compound, space group, functional, result
Y6GaSb2, No. 189, r2SCAN, unit cell volume 252.4 Å³; number of formula units Z 1
Ta3MoVC5, No. 160, PET-OMat-S (machine-learned potential), unit cell volume (hexagonal axes) 319.7 Å³; number of formula units Z 3